Task: estimate the r²SCAN+U result for BiCrF5 [C2/c].
Answer: mean-field transition temperature TMF 5.8 K and Weiss temperature θW -7.0 K

Task: estimate the r2SCAN result for Sr2Ti6O13 [C2/m].
Answer: mean-field transition temperature TMF 175 K and Weiss temperature θW -68 K

Task: estimate the r2SCAN result for monoclinic VTe2.
Answer: mean-field transition temperature TMF 612 K, Weiss temperature θW 611 K and energy span of the magnon dispersion 387 meV

Task: estimate the r2SCAN result for La5MgZn6 [Immm].
Answer: mean-field transition temperature TMF 38 K

Task: estimate the r²SCAN+rVV10 result for C4H6BCrF5N2 [C2/c].
Answer: mean-field transition temperature TMF 17 K, Weiss temperature θW -17 K, energy span of the magnon dispersion 2.3 meV and maximum magnon velocity v_max 1.2 km/s

Q: What does r2SCAN give for Sc3P [Cmcm]?
A: The mean-field transition temperature TMF is 310 K, the Weiss temperature θW is 181 K and the energy span of the magnon dispersion is 384 meV.

Q: What does r2SCAN give for V4MoMn [P4/mmm]?
A: The mean-field transition temperature TMF is 1630 K, the Weiss temperature θW is -3200 K and the energy span of the magnon dispersion is 586 meV.

Q: What does r²SCAN+U give for PbEu(OH)2Br2 [Cm]?
A: The mean-field transition temperature TMF is 1.6 K and the Weiss temperature θW is 1.6 K.

Task: estimate the r2SCAN result for Rh3B [Cmcm].
Answer: mean-field transition temperature TMF 278 K and Weiss temperature θW 278 K